Simulation summary

Compound & Method & Remark & Result \\
\hline
sodium tantalate/Sr0.5Ca0.5Sn0.25Ti0.75O3 heterojunction on K0.5Ag0.5TaO3(001) & a dielectric-dependent hybrid+SOC & this method failed a lab check: barrier for electrons & conduction band lineup (Sr0.5Ca0.5Sn0.25Ti0.75O3 measured from NaTaO3) -0.146 eV \\
AlP0.5625Sb0.4375/magnesium sulfide heterojunction on GaAs(110) & HSE06+SOC & this method failed a lab check: barrier for electrons & conduction band lineup (MgS measured from AlP0.5625Sb0.4375) 0.485 eV \\
Zn0.8125Mg0.1875Se0.0625Te0.9375/Hg0.4375Zn0.5625Se0.125Te0.875 heterojunction on ZnTe(001) & HSE06+SOC & - & conduction band lineup (Hg0.4375Zn0.5625Se0.125Te0.875 measured from Zn0.8125Mg0.1875Se0.0625Te0.9375) -0.951 eV; valence band lineup (Zn0.8125Mg0.1875Se0.0625Te0.9375 measured from Hg0.4375Zn0.5625Se0.125Te0.875) -0.366 eV; computed bandgap of Zn0.8125Mg0.1875Se0.0625Te0.9375 2.050 eV; computed bandgap of Hg0.4375Zn0.5625Se0.125Te0.875 0.733 eV \\
indium arsenide/Cd0.75Mg0.25Se heterojunction on InAs(110) & HSE06+SOC & this method failed a lab check: barrier for electrons & conduction band lineup (Cd0.75Mg0.25Se measured from InAs) 0.529 eV \\
gallium antimonide/GaAs0.125Sb0.875 heterojunction on InAs(001) & HSE06+SOC & - & conduction band lineup (GaAs0.125Sb0.875 measured from GaSb) -0.162 eV; valence band lineup (GaSb measured from GaAs0.125Sb0.875) 0.039 eV; computed bandgap of GaSb 0.610 eV; computed bandgap of GaAs0.125Sb0.875 0.487 eV \\
β-In0.5Ga1.5O3/β-Ga2O3 on β-In0.25Ga1.75O3(010) & a dielectric-dependent hybrid+SOC & - & conduction band lineup (β-Ga2O3 measured from β-In0.5Ga1.5O3) 0.398 eV; computed bandgap of β-In0.5Ga1.5O3 4.45 eV; computed bandgap of β-Ga2O3 4.86 eV \\
Ba0.5Sr0.5Sn0.5Ti0.5O3/La0.5Bi0.5ScO3 heterojunction on Ba0.5Sr0.5Sn0.5Ti0.5O3(001) & a dielectric-dependent hybrid+SOC & this method failed a lab check: barrier for electrons & conduction band lineup (La0.5Bi0.5ScO3 measured from Ba0.5Sr0.5Sn0.5Ti0.5O3) -0.126 eV \\
β-Al1.25Ga0.75O3/β-Al0.75In0.25GaO3 heterojunction on β-Al0.75In0.25GaO3(010) & a dielectric-dependent hybrid+SOC & - & conduction band lineup (β-Al0.75In0.25GaO3 measured from β-Al1.25Ga0.75O3) -0.753 eV; computed bandgap of β-Al1.25Ga0.75O3 6.400 eV; computed bandgap of β-Al0.75In0.25GaO3 5.548 eV \\